orthorhombic lanthanum aluminate(130) slab (#74) by r2SCAN meta-GGA => surface energy γ 1.59 J m-2
tetragonal Fe2NiB (#82) by r2SCAN + SOC => spin magnetization 1.67 T